Simulation summary

* trigonal scandium indium aluminum nitride (ScInAlN3) (P3m1, no. 156): GGA-PBEsol unit cell volume 256.2 Å³, number of atoms in the cell 24
* trigonal scandium indium gallium oxide (ScInGa2O6) (P3m1, no. 156): SevenNet-0 (machine-learned potential) unit cell volume 119.6 Å³, number of formula units Z 1, volume per atom 11.96 Å³